formula & symmetry & theory & result \\
\hline
Mo$_{4}$Fe$_{25}$ & No. 217 & DFT (r2SCAN) & Mo 4d PDOS at E$_{F}$ (states/eV/Mo atom) 1.03; Fe 3d PDOS at E$_{F}$ (states/eV/Fe atom) 0.85 \\
Na$_{4}$Ga$_{3}$Si$_{3}$O$_{12}$Br & No. 218 & r²SCAN shifted to the HSE06 gap & direct absorption onset at α = 10 μm⁻¹ 6.86 eV; α at 589 nm (direct transitions only) 0.00 per μm; theoretical maximum power conversion efficiency of a 0.5 μm thick solar cell from direct absorption 0.0 % \\